DFT results

r2SCAN+rVV10 with HSE06 band edges run on germanium diphosphide (Pbam, #55), oxygen substitutional on phosphorus, 4h site at (0.05, 0.9, 0.5), under the most favorable growth conditions for the defect (remark: further charges may be stable) finished: defect formation energy at the valence band maximum (q = +1) = 1.13 eV, defect formation energy at the valence band maximum (q = 0) = 2.04 eV, defect formation energy at the valence band maximum (q = -1) = 2.92 eV